DFT results

Crystal & Symmetry & Functional & Result \\
\hline
ordered CdSe0.5Te0.5 & R3m, No. 160 & GGA-PBEsol & unit-cell volume (hexagonal axes, 12 atoms) 370.4 Å³ \\
SnSi7 & R3 & GFN1-xTB (tight binding) & cell volume V (hexagonal axes) 493.1 Å³; number of formula units Z 3; volume per atom 20.55 Å³ \\
CsNa4Cu & I4/mcm, No. 140 & r²SCAN & conventional cell volume (24 atoms) 1040 Å³; volume per atom 43.33 Å³ \\
Ti9O2N8 & C2/m, No. 12 & r²SCAN & volume of the conventional unit cell (Z = 2) 373.2 Å³ \\